{"compound": "Tl5LaCl8", "space_group": "I-4", "method": "r2SCAN+rVV10", "energy above the convex hull [meV atom⁻¹]": 9, "cohesive energy Ec [eV/atom]": 3.58, "calculated density [g/cc]": 6.04, "formation energy E_f calculated with spin–orbit coupling (SOC) [eV/atom]": -1.626}
{"compound": "SrSn3S4 (strontium tin sulfide)", "space_group": "Pm", "method": "r2SCAN+rVV10", "energy above the convex hull [meV atom⁻¹]": 32, "cohesive energy Ec [eV/atom]": 4.07, "calculated density [g/cc]": 4.77, "formation energy E_f calculated with spin–orbit coupling (SOC) [eV/atom]": -0.977}